{"compound": "Ca2ZnRhO6", "space_group": "P2_1/c, no. 14", "method": "r²SCAN", "electron mass 27° off the [101] direction [m_0]": 1.6, "me* along b [m_0]": 2.7, "electron mass 9° off the [10−1] direction [m_0]": 3.5}
{"compound": "YCoRh", "space_group": "Imma, no. 74", "method": "r2SCAN with spin–orbit coupling", "cobalt orbital moment m_orb for S ∥ c [Bohr magnetons]": 0.083, "mL(Co) with spins along the a direction [Bohr magnetons]": 0.089}
{"compound": "InAl4N4Sb", "space_group": "R3m, no. 160", "method": "PET-OMat-S (machine-learned potential)", "cell volume per atom [Å³ per atom]": 14.6}
{"compound": "C20H4F10O6", "space_group": "P2_1/c, no. 14", "method": "r2SCAN+rVV10", "ΔE_hull [meV atom⁻¹]": 429, "cohesive energy per atom [eV/atom]": 5.34, "ρ [g/cm³]": 1.89}
{"compound": "BaZnGe", "space_group": "P6_3/mmc, no. 194", "method": "r²SCAN", "ρa(300 K) [μΩ cm]": 53, "c-axis resistivity at 300 K [μΩ cm]": 160}
{"compound": "HfTiRuIr", "space_group": "F-43m, no. 216", "method": "r²SCAN", "compression modulus [GPa]": 215}
{"compound": "C", "space_group": "Fd-3m", "system": "Be on C's site next to Ge on C's site", "method": "r²SCAN", "(0/-) acceptor level above the valence band [eV]": 3.07, "(-/2-) double acceptor level above the valence band [eV]": 3.78}
{"compound": "Y3CuO6", "space_group": "P-1, no. 2", "method": "MGGAC", "calculated smallest direct gap [eV]": 1.433}
{"compound": "inverse perovskite Ca3SnO", "system": "(2 1 0) face, CaSn termination above Ca2O, from the bulk band edges", "method": "r²SCAN", "surface IP [eV]": 3.10}
{"compound": "Ge24As30Te46 glass", "method": "r2SCAN+rVV10", "remark": "a learned potential made the glass", "vibrational specific heat (harmonic, T = 100 K) [J/g·K]": 0.189, "vibrational specific heat (harmonic, T = 150 K) [J/g·K]": 0.219, "vibrational specific heat (harmonic, T = 200 K) [J/g·K]": 0.232, "vibrational specific heat (harmonic, T = 250 K) [J/g·K]": 0.239, "vibrational specific heat (harmonic, T = 300 K) [J/g·K]": 0.243, "vibrational specific heat (harmonic, T = 400 K) [J/g·K]": 0.247}
{"compound": "Ni2Ru2Ir5", "space_group": "P-1", "method": "r²SCAN", "⟨V_Bader⟩(Ni) [Å3]": 9.8, "⟨V_Bader⟩(Ru) [Å3]": 12.7, "⟨V_Bader⟩(Ir) [Å3]": 14.9}
{"compound": "ZnIr2Se4", "space_group": "Fd-3m, no. 227", "system": "at 300 K", "method": "r²SCAN", "cutoff frequency for 50% of the phonon heat transport [cm⁻¹]": 46, "cutoff frequency for 90% of the phonon heat transport [cm⁻¹]": 89}
{"compound": "Ba3Nb2TiO9", "space_group": "P-3m1, no. 164", "system": "neutral vacant barium site (site 1 of 2), 30-atom cell", "method": "PBEsol+DMFT", "max. long-lived d moment (PM state) [Bohr magnetons]": 0.151, "largest unscreened (instantaneous) d-shell local moment [Bohr magnetons]": 1.403}
{"compound": "K4UO5", "space_group": "P-1", "method": "r²SCAN", "effective hole mass at 20 degrees from the direction perpendicular to the a–c plane [m_0]": 4.7, "hole effective mass at 28° from [101] [m_0]": 16, "hole effective mass at 18° from [10−1] [m_0]": 42}
{"compound": "Ta2W4Ti", "space_group": "R-3m, no. 166", "method": "PBEsol+DMFT", "max. long-lived d moment (PM state) [Bohr magnetons]": 0.243, "largest unscreened (instantaneous) d-shell local moment [Bohr magnetons]": 1.607, "m*/m_band": 1.067}
{"compound": "Rb2Tl2PoO6", "space_group": "C2/m, no. 12", "method": "r²SCAN", "energy separation between the two highest valence bands [eV]": 0.84}
{"compound": "Cu5Zn2Al", "space_group": "I4/mmm, no. 139", "method": "r²SCAN", "calculated energy band gap [eV]": 0.00}
{"compound": "ordered AlP0.75As0.25", "space_group": "R3m, no. 160", "system": "-1% biaxial strain in the (0001) plane", "method": "r²SCAN", "E_strain [meV atom⁻¹]": 2.643, "mean in-plane stress (negative in compression) [GPa]": -2.025}
{"compound": "Cu2ZnGeSe2S2", "space_group": "Pmn21", "system": "Mg on Cu's site, in the growth that favours it most", "method": "r2SCAN with HSE06 band edges", "remark": "further charges may be stable", "formation energy at the VBM for charge state +1 [eV]": 0.06, "formation energy at the VBM for charge state 0 [eV]": 1.50}
{"compound": "Fr2Rb2CuAg3Te4", "space_group": "Cm, no. 8", "method": "r²SCAN", "ΔHf [eV/atom]": -0.72}
{"compound": "amorphous Al2Si2O7 on GaN", "method": "r2SCAN with hybrid band edges", "remark": "a learned potential made the glass; this method failed a lab check: barrier for electrons", "electron tunneling barrier [eV]": 3.72}
{"compound": "ZrS3", "space_group": "P2_1/m, no. 11", "system": "iodine substituting for sulfur (site 2 of 3), 1 in 24", "method": "PET-OMat-S+D3(BJ) (machine-learned potential)", "substitution energy [eV]": 0.49}
{"compound": "MgSn2O3", "space_group": "C2/m", "system": "-2% biaxial strain in the (001) plane", "method": "rev-vdW-DF2", "remark": "doubtful", "effective mass of electrons [m_0]": 0.62}
{"compound": "BeSn2Br6", "space_group": "C2/c", "method": "r2SCAN+rVV10", "calculated min. direct gap [eV]": 3.20, "calculated band gap including spin-orbit coupling [eV]": 3.13}